Crystal & Symmetry & System & Theory & DMFT-calculated specific electrical resistance at 600 K [uOhm cm] \\
\hline
TbFe4As3 & C2/m & double counting: fixed, bands: r2scan, kelvin: 600 & r²SCAN+DMFT at 600 K with a fixed double counting, paramagnetic, with an assumed rate for phonons & 233 \\